Calculated properties

When WOF4 (space group I4) is calculated with r²SCAN, the conventional cell volume (12 atoms) is 170.8 Å³.

When Li3CuB4C4 (space group P2/m) is calculated with GGA-PBE, the cell volume is 96.66 Å³, the number of atoms in the cell is 12 and the volume per atom is 8.055 Å³.

When TiAg2 (space group P4/nmm) is calculated with r²SCAN, the volume of the conventional unit cell (Z = 2) is 103.2 Å³ and the volume per atom is 17.20 Å³.

We ran GGA-PBEsol on WHfC2 (space group P-6m2) and found that its unit cell volume (4 atoms) is 45.43 Å³ and its volume per atom is 11.36 Å³.

When Cu2GeSeTe2 (space group Cm) is calculated with GGA-PBEsol, the volume of the unit cell (12 atoms) is 293.4 Å³.

When YGaSi (space group P-6m2) is calculated with r2SCAN+rVV10, the unit-cell volume (Z = 1) is 58.20 Å³.

When Mn3N (space group P-6m2) is calculated with PET-OMat-S (machine-learned potential), the cell volume V (Z = 1) is 37.09 Å³ and the volume per atom is 9.273 Å³.

When MgSnSe2 (space group R-3m) is calculated with PET-OMAD-S (machine-learned potential), the conventional cell volume (hexagonal axes) is 282.0 Å³, the number of atoms in the cell is 12 and the volume per atom is 23.50 Å³.

When γ-GeTe (space group Pnma) is calculated with r2SCAN+rVV10, the cell volume is 213.7 Å³ and the number of formula units Z is 4.

We ran PET-OMat-S (machine-learned potential) on Mg2Zn2S3Se (space group P3m1) and found that its unit-cell volume is 180.2 Å³ and its number of formula units Z is 1.

We ran GFN1-xTB (tight binding) on B7AlN8 (space group P3m1) and found that its volume of the conventional unit cell (Z = 1) is 104.6 Å³ and its volume per atom is 6.537 Å³.

When Sr2RhPt3Si4 (space group P-4m2) is calculated with GGA-PBEsol, the unit-cell volume (Z = 1) is 176.7 Å³ and the volume per atom is 17.67 Å³.